Computed values

[r2SCAN+U] AgFeSiO4 (space group I-4): shear modulus = 23 GPa, Young's modulus = 62 GPa
[DFT (r2SCAN)] Ca2Ni3PdP4 (space group P-4m2): width of hyperbolic range = 0.00 eV, mean interband ε2 from 800 to 2500 nm = 33
[r2SCAN+rVV10] C10H18O4 (space group P-1): mean electron mass = 2.40 m_e
[PBEsol+DMFT] Heusler Co2MnGa (space group Fm-3m), Pb_Mn, 1/8 substitution: largest lasting moment of a d shell in the paramagnet = 3.396 μB, largest instantaneous moment of a d shell = 3.587 μB
[DFT (r2SCAN)] YBeB (space group P-6m2): net moment = 0.11 μB/atom
[DFT-PBEsol] Mg6CdZn (space group I4/mmm): density of states within about 0.2 eV of the Fermi level = 0.378 states/eV per atom
[DFT (r2SCAN)] CaIrAs (space group P213): interband ε2 (0.5 eV) = 20, interband ε2 (0.75 eV) = 23, interband ε2 (1 eV) = 29, interband ε2 (1.25 eV) = 25, interband ε2 (1.5 eV) = 16, interband ε2 (2 eV) = 18
[hybrid DFT (HSE06)] LiFe(SeO4)Cl (space group P21/m): calculated least direct gap = 3.36 eV
[DFT-PBEsol] Ti2W (space group P-3m1): bulk modulus = 173 GPa
[MACE-MPA-0 (machine-learned potential)] Ni4SnSi3 (space group Cmm2) (remark: doubtful: it relaxed to a cell whose proportions differ from the given one's by over 8%): energy of formation = -0.23 eV/atom
[DFT (r2SCAN)] Ta14AuS2 (space group R-3), neutral V_Ta, 18f site at (0.03, 0.76, 0.12), Ta-rich conditions: unrelaxed formation energy = 2.98 eV, change of net moment = 0.0 μB
[hybrid DFT (HSE06)] Pt5Cu (space group Amm2): volume = 14.8 Å³/atom
[r2SCAN+rVV10] C12H12O4 (space group P-1): volume = 8.8 Å³/atom
[DFT (r2SCAN)] CaY3Pt2 (space group Pmc21) (remark: metallic, and in good metals electrons carry most of the heat): bulk over shear modulus = 3.14, longitudinal sound speed = 3.55 km/s, transverse sound speed = 1.68 km/s, mean sound speed = 1.89 km/s, Debye temperature = 191 K, minimum lattice thermal conductivity = 0.44 W/(m K)
[DFT (r2SCAN)] PdAu6Zn2 (space group C2/m): elastic constant (C46) = 7.2 GPa
[r2SCAN with spin–orbit coupling] AgTeSe3 (space group C2/m), electrons in the conduction band (remark: The undoped crystal's own electrons and holes change the coefficient by 10 μV/K or more up to 10²⁰ per cm³ at 300 K, up to 10²⁰ at 600 K and up to 10²⁰ at 900 K, and the second set's often at heavier doping and lower temperature too. Those values hang on the overlap, and on giving electrons and holes the same relaxation time. r2SCAN can close a real gap. HSE06 gives these bands a gap of 0.16 eV): highest power factor over relaxation time (300 K) = 6.0 ×10¹⁰ W/(m K² s), highest power factor over relaxation time (600 K) = 12 ×10¹⁰ W/(m K² s), highest power factor over relaxation time (900 K) = 15 ×10¹⁰ W/(m K² s)
[hybrid DFT (HSE06)] La3Bi2Te (space group P-3m1): density of states within about 0.4 eV of the Fermi level = 0.318 states/eV per atom
[r2SCAN+rVV10] Y4SiAsTe2 (space group P2/m): absorption of a small sphere in water (400 to 700 nm) = 13 μm²/μm³, absorption of a small sphere in water (700 to 1350 nm) = 6.0 μm²/μm³
[DFT (r2SCAN)] Hf2In2C (space group R-3m): reflectance (450 nm) = 52 %, reflectance (550 nm) = 54 %, reflectance (633 nm) = 56 %, reflectance (650 nm) = 56 %
[DFT (r2SCAN)] Ti2VAg (space group P4/mmm): colour CIELAB (L*) = 79, colour CIELAB (a*) = -1, colour CIELAB (b*) = 2, colour CIELAB (C*) = 2
[r2SCAN+rVV10] Au(111) in contact with LaScO3(100) (remark: this method failed a lab check: a work of adhesion's change between two substrates): work of separation = 0.93 J/m², work of adhesion (at most twice the metal's surface energy) = 0.93 J/m², contact angle = 104 degrees
[HSE06 with spin–orbit coupling] SrMgGe2O6 (space group C2/c), mobile holes (h⁺) (remark: The holes are so heavy that they may hop rather than move in bands, which the calculation assumes): highest power factor over relaxation time (300 K) = 14 ×10¹⁰ W/(m K² s), highest power factor over relaxation time (600 K) = 17 ×10¹⁰ W/(m K² s), highest power factor over relaxation time (900 K) = 18 ×10¹⁰ W/(m K² s)
[DFT (r2SCAN)] HfPtIn (space group P-62m): bulk modulus = 161 GPa
[r2SCAN+rVV10] Cs3Al2Bi3 (space group P21/m): nearest neighbours (Al–Bi) = 2.75 Å, nearest neighbours (Cs–Bi) = 3.71 Å
[DFT (r2SCAN)] Li2USnCl8 (space group P-1), Mössbauer hyperfine parameters of 119Sn: isomer shift against CaSnO3 or SnO2 (Sn) = 4.35 mm/s, quadrupole splitting (Sn) = 0.81 mm/s, field gradient Vzz (Sn) = -9.35 ×10²¹ V/m², field gradient's asymmetry (Sn) = 0.54
[r2SCAN+rVV10] Fm-3m BaSe(100) on Fm-3m PbSe(100): work of separation = 0.49 J/m², shortest distance across = 3.24 Å, interface dipole = -0.79 eV
[DFT (r2SCAN)] Sc5Ge2As (space group I4/mcm): electrons outside the atoms per formula unit = 0.33
[r2SCAN+rVV10] C28H22Cl2N2 (space group P-1): volume = 9.7 Å³/atom
[r2SCAN+rVV10 shifted to the HSE06 gap] RbKNa2Te2 (space group P4mm): onset of direct absorption at 1 per μm = 2.88 eV, calculated onset above band gap = 0.05 eV, onset of direct absorption at 10 per μm = 3.85 eV, direct absorption at 589 nm = 0.00 per μm, efficiency of an ideal solar cell 0.5 μm thick by direct absorption = 5.8 %
[DFT-PBEsol] LaGe (space group Pnma), fixed ZrGe cell: density of states within about 0.2 eV of the Fermi level = 0.770 states/eV per atom
[r2SCAN+rVV10] a-Hf0.49Sc0.35La0.16O1.745 (remark: a learned potential made the glass; this method failed its lab check; its conductivities tend to be low): Allen-Feldman thermal conductivity at 300 K = 0.821 W/(m K), thermal diffusivity at 300 K = 0.333 mm²/s
[PET-OMat-S (machine-learned potential)] ordered Sr0.5Ca0.5O2 (space group C2), (001) in-plane biaxial strain of +3%: volume = 14.8 Å³/atom